Computed values

r²SCAN gives Au1 In2 Pd5 [Pbam, orthorhombic] an interband ε2 (3 eV) of 10 and an interband ε2 (5 eV) of 5.4.
r²SCAN gives Cu1 Ge2 Pt1 Y1 [I-4m2, tetragonal] an interband ε2 (3 eV) of 12 and an interband ε2 (5 eV) of 8.3.
r²SCAN predicts that Cu15 Rh2 Sr2 [R-3m, rhombohedral] has an interband ε2 (3 eV) of 11 and an interband ε2 (5 eV) of 4.4.
r²SCAN gives NbPd2Pt4 [C2/m] an interband ε2 (0.5 eV) of 112, an interband ε2 (0.75 eV) of 81, an interband ε2 (1 eV) of 58, an interband ε2 (1.25 eV) of 52, an interband ε2 (1.5 eV) of 46 and an interband ε2 (2 eV) of 34.